Q: What does r²SCAN+U give for the (100) surface of Mg2TiO2(BO3) (Pbam) (ending in half a plane of Mg over 2 O, O, 2 O, B, Ti, Ti, B, 2 O, O, 2 O, 4 Mg and 2 O, from the bulk band edges)?
A: The surface ionization energy is 3.68 eV.

Q: What does DFT (r2SCAN) give for Zr8C4O3 (No. 12)?
A: The plasma frequency is 3.28 eV, the rms Fermi velocity is 3.96 ×10⁵ m/s, the resistivity times mean free path is 19.8 ×10⁻¹⁶ Ω m², the lowest plasma frequency is 2.76 eV, the highest plasma frequency is 3.61 eV and the resistivity times mean free path along best axis is 17.3 ×10⁻¹⁶ Ω m².

Task: estimate the r²SCAN-L result for Y2Li2In (P4/mbm) (on the lattice of Y2Cu2In).
Answer: calculated band gap 0.00 eV

Task: estimate the SCAN result for monoclinic CuO (C2/c) (remark: in its own antiferromagnetic order).
Answer: net moment 0.00 μB/atom

Q: What does DFT (r2SCAN) give for double perovskite LiSr2ReO6 (No. 87)?
A: The quadrupole coupling size (Sr) is 30.5 MHz, the highest NQR line (Sr) is 5.09 MHz, the field gradient Vzz (Re) is 3.46 ×10²¹ V/m², the field gradient's asymmetry (Re) is 0.00, the quadrupole coupling size (Re) is 162 MHz and the highest NQR line (Re) is 48.7 MHz.

Q: What does DFT (r2SCAN) give for LaRhAl3 (No. 107)?
A: The bulk modulus is 92 GPa.

Q: What does DFT (r2SCAN) give for CaNiIr2Ga4 (No. 166)?
A: The interband ε2 (3 eV) is 9.9 and the interband ε2 (5 eV) is 5.9.

Q: What does r²SCAN+rVV10 give for MgAlInSiO6 (No. 146)?
A: The volume is 9.5 Å³/atom.